Compound, Space group, Method, Result
CdS, P63mc, rev-vdW-DF2, cell volume V 314.0 Å³; number of formula units Z 6; volume per atom 26.17 Å³
K2Sr2PuO6, C2/m, DFT-r2SCAN, cell volume V 416.5 Å³; number of atoms in the cell 22
RbKAu2S2, Amm2, MACE-MPA-0 (machine-learned potential), cell volume V 377.3 Å³; number of formula units Z 2
Ac2MgCd3Al4, P-4m2, DFT-PBEsol, cell volume V (10 atoms) 236.9 Å³; volume per atom 23.69 Å³
Ga6P2As3Sb, Cm, DFT-PBEsol, cell volume V (Z = 2) 543.9 Å³
K2BiNbO6, P4/mmm, PET-OMat-S (machine-learned potential), cell volume V (Z = 1) 144.5 Å³; volume per atom 14.45 Å³
TiB2, I41/amd, LAK, cell volume V (12 atoms) 103.2 Å³
Nd2N3, I-43d, r²SCAN+rVV10, cell volume V 558.8 Å³; number of atoms in the cell 40
NaInCl4, P3m1, r²SCAN+D4, cell volume V (6 atoms) 146.2 Å³
Zr3CuN, Cmcm, HSEsol, cell volume V 323.1 Å³; number of formula units Z 4; volume per atom 16.15 Å³
NaHV2O6, R3, DFT-PBEsol, "cell volume V (hexagonal axes, 30 atoms) 322.7 Å³"
LiNiCoO4, Imma, r²SCAN+U, cell volume V 251.2 Å³; number of formula units Z 4
SmYO2F2, R3m, SevenNet-0 (machine-learned potential), cell volume V (hexagonal axes) 252.7 Å³; number of atoms in the cell 18
zinc-blende ZnTe, -, bond-order (force field), cell volume V (8 atoms) 219.1 Å³
Ca2ZnGaAsO3, P4/nmm, DFT-r2SCAN, cell volume V 229.8 Å³; number of atoms in the cell 16
pyrite-type PdSe2, -, MACE-MPA-0 (machine-learned potential), cell volume V (12 atoms) 245.0 Å³